Calculated properties

| Crystal | Space group | Functional | Remark | Result |
|---|---|---|---|---|
| IrMo | R3̄m | r²SCAN | - | volume of the conventional unit cell (hexagonal axes, Z = 3) 88.82 Å³ |
| YPt2Sn | P63/mmc | PBEsol | - | volume of the unit cell 157.8 Å³; number of atoms in the cell 8; volume per atom 19.72 Å³ |
| SnY₂Zn₃ | Pmm2 | r²SCAN | - | unit cell volume (Z = 1) 128.1 Å³ |
| WSSe | Cm | GFN1-xTB (tight binding) | doubtful: it relaxed to a cell whose proportions differ from the given one's by over 8% | cell volume 212.9 Å³; number of formula units Z 4 |
| Pb2ZrFeO6 | Fm-3m | PBE | - | cell volume V (40 atoms) 508.6 Å³; volume per atom 12.72 Å³ |
| antifluorite Mg₂Si | - | HSE06 | - | unit cell volume (12 atoms) 253.5 Å³ |
| YRu3B2 | P6/mmm | MS-B86bl | - | unit cell volume 78.50 Å³; number of formula units Z 1 |
| HgMg₆O₇ | R3̄m | r²SCAN | - | unit-cell volume (hexagonal axes) 417.8 Å³; number of formula units Z 3 |
| Co₄CuTa | F4̄3m | PBEsol | - | unit cell volume 276.0 Å³; number of atoms in the cell 24; volume per atom 11.50 Å³ |
| AsAuTe | C2/m | PET-MAD-S 1.6 (machine-learned potential) | - | volume of the unit cell 294.2 Å³; number of formula units Z 4 |
| kesterite Cu₂GeNiS₄ | - | r²SCAN+rVV10 | - | volume of the unit cell 277.4 Å³; number of atoms in the cell 16 |
| Ba₅O₂P₂ | Ima2 | r²SCAN+rVV10 | - | cell volume 1108 Å³; number of formula units Z 4 |